Simulation summary

rhombohedral NaMgFeS3O12 (R3c, no. 161), (11-26) slab / r2SCAN+U / adsorption energy of CO on a metal or metalloid ion: -0.62 eV